DFT (r2SCAN) run on Cu1 Pt7 (space group Fm-3m), 300 K finished: cubic force at classical thermal amplitudes (% of harmonic) = 15, 4ph percentage of the scattering rate of heat-carrying modes = 7
DFT (r2SCAN) run on Ba1 Li1 O4 P1 (space group P31c), 300 K finished: cubic force at classical thermal amplitudes (% of harmonic) = 15
DFT (r2SCAN) run on ZnPdScO4 (space group C2/c), at 600 K finished: cubic force at classical thermal amplitudes (% of harmonic) = 25, 4ph percentage of the scattering rate of heat-carrying modes = 10, percentage of κ_lat carried by phonon coherences = 6
DFT (r2SCAN) run on C40 NbSi2 (space group P6222), at 300 K finished: cubic force at classical thermal amplitudes (% of harmonic) = 13, 4ph percentage of the scattering rate of heat-carrying modes = 5, percentage of κ_lat carried by phonon coherences = 1
r2SCAN+rVV10 run on Cs1 Nd1 S2 (space group P63/mmc), 300 K finished: cubic force at classical thermal amplitudes (% of harmonic) = 20, 4ph percentage of the scattering rate of heat-carrying modes = 9, percentage of κ_lat carried by phonon coherences = 2
DFT (r2SCAN) run on Ca1 O4 Sc2 (space group Cmcm), 600 K finished: cubic force at classical thermal amplitudes (% of harmonic) = 20, 4ph percentage of the scattering rate of heat-carrying modes = 13, percentage of κ_lat carried by phonon coherences = 16
DFT (r2SCAN) run on Ca1 O5 Ti2 (space group Pbam), 600 K finished: cubic force at classical thermal amplitudes (% of harmonic) = 21, 4ph percentage of the scattering rate of heat-carrying modes = 17, percentage of κ_lat carried by phonon coherences = 50
DFT (r2SCAN) run on Ca2 O8 Se3 (space group P-1), 300 K finished: cubic force at classical thermal amplitudes (% of harmonic) = 16, 4ph percentage of the scattering rate of heat-carrying modes = 17, percentage of κ_lat carried by phonon coherences = 22
DFT (r2SCAN) run on Al2Ge2O7 (space group C2/c), at 600 K finished: cubic force at classical thermal amplitudes (% of harmonic) = 20, 4ph percentage of the scattering rate of heat-carrying modes = 16, percentage of κ_lat carried by phonon coherences = 15
DFT (r2SCAN) run on Ga3 La3 O12 Y2 (space group Ia-3d), 300 K finished: cubic force at classical thermal amplitudes (% of harmonic) = 16, 4ph percentage of the scattering rate of heat-carrying modes = 3, percentage of κ_lat carried by phonon coherences = 19
r2SCAN+rVV10 run on As1 K1 Mg1 (space group P4/nmm), 300 K finished: cubic force at classical thermal amplitudes (% of harmonic) = 19, 4ph percentage of the scattering rate of heat-carrying modes = 11, percentage of κ_lat carried by phonon coherences = 2
DFT (r2SCAN) run on YMg2Cr3S8 (space group R-3m), at 600 K finished: cubic force at classical thermal amplitudes (% of harmonic) = 24, 4ph percentage of the scattering rate of heat-carrying modes = 11, percentage of κ_lat carried by phonon coherences = 7
DFT (r2SCAN) run on C1 O8 Rb3 V1 (space group Cm), 300 K finished: cubic force at classical thermal amplitudes (% of harmonic) = 16
DFT (r2SCAN) run on BaSrBi2O6 (space group P21), at 300 K finished: cubic force at classical thermal amplitudes (% of harmonic) = 18, 4ph percentage of the scattering rate of heat-carrying modes = 12, percentage of κ_lat carried by phonon coherences = 33
DFT (r2SCAN) run on Be1 Ge2 N4 Zn1 (space group I-4), 600 K finished: cubic force at classical thermal amplitudes (% of harmonic) = 18, 4ph percentage of the scattering rate of heat-carrying modes = 5, percentage of κ_lat carried by phonon coherences = 1
DFT (r2SCAN) run on As1 Ir1 S1 (space group Pca21), 600 K finished: cubic force at classical thermal amplitudes (% of harmonic) = 14, 4ph percentage of the scattering rate of heat-carrying modes = 4, percentage of κ_lat carried by phonon coherences = 0.00